{"compound": "Zr2Co3Si4", "space_group": "Cmce", "method": "r2SCAN", "lightness (L*)": 73, "CIELAB a* (+ red, − green)": -1, "CIELAB b*": 2, "C*ab": 2}